* cubic Laves phase HfMo2: GGA-PBEsol cell volume (24 atoms) 421.2 Å³
* LiMo3O4(PO4)3 (No. 2): r²SCAN+U cell volume (46 atoms) 590.6 Å³, volume per atom 12.84 Å³
* Nb2MoSb (No. 131): r²SCAN conventional cell volume 141.4 Å³, number of formula units Z 2
* Ta2S5 (No. 12): MACE-MPA-0 (machine-learned potential) cell volume 427.6 Å³, number of formula units Z 2
* Na2SnZrSe2S2 (P2/m): LDA unit-cell volume (Z = 1) 177.9 Å³
* Ba3AsN (No. 62): r²SCAN+rVV10 cell volume V 618.2 Å³, number of atoms in the cell 20
* NbMoS2Se2 (No. 156): PBE+D3(BJ) cell volume (Z = 1) 115.3 Å³, volume per atom 19.22 Å³
* CuGaO2 (No. 99): PBE+D3(BJ) unit cell volume 49.28 Å³, number of atoms in the cell 4
* Ce2YLuO6 (P3m1): SevenNet-l3i5 (machine-learned potential) volume of the conventional unit cell 144.5 Å³, number of atoms in the cell 10
* GaAlSe3 (No. 161): GGA-PBEsol unit cell volume (hexagonal axes, 30 atoms) 623.7 Å³
* Co3Nb2O8 (No. 2): r²SCAN volume of the conventional unit cell 142.3 Å³, number of atoms in the cell 13
* AgTaO2(TeO3) (No. 12): r²SCAN unit-cell volume 476.5 Å³, number of formula units Z 4, volume per atom 14.89 Å³
* cubic TiS2: GGA-PBEsol volume of the conventional unit cell 888.1 Å³, number of atoms in the cell 48, volume per atom 18.50 Å³
* Na2KBiF6 (No. 225): PET-MAD-S 1.6 (machine-learned potential) cell volume 829.2 Å³, number of formula units Z 4
* MoPt3Se5Te3 (No. 156): rev-vdW-DF2 conventional cell volume (12 atoms) 269.2 Å³
* Al3Ga2PAs4 (No. 160): PBE+D3(BJ) conventional cell volume (hexagonal axes) 673.4 Å³, number of formula units Z 3